When ZrAgZn in P-62m (+2.4% shear strain between [0001] and [1-100]) is calculated with r²SCAN, the DOS within ~0.2 eV of E_F is 0.755 states/eV per atom, the strain energy is 1.516 meV per atom and the shear component of the stress tensor is 1.118 GPa.

When hexagonal Ba2Zn2GeSn in P-6m2, hexagonal (uniaxially strained by +3% along [0001], zero transverse strain) is calculated with PBEsol, the DOS within ~0.2 eV of E_F is 0.343 states/eV per atom and the longitudinal stress in uniaxial tension (+) or compression (−) is 1.893 GPa.